Calculated properties

crystal, space group, system, method, result
hexagonal Fe3Sc2V, P63/mmc, "double counting: fixed, bands: pbesol, kelvin: 600", PBEsol+DMFT at 600 K with a fixed double counting, "magnetic ions' share of the states at the poorer edge of the gap by DMFT, taken as 0 if there is no gap or a wide band sets it 0.00 %"
monoclinic HPSe3Tl, C2/m, -, HSE06, calculated band gap 1.74 eV